DFT results

Na3BaSrN (space group R3m, rhombohedral) was studied in r2SCAN, where its total spin moment equals 0.00 μB/formula unit.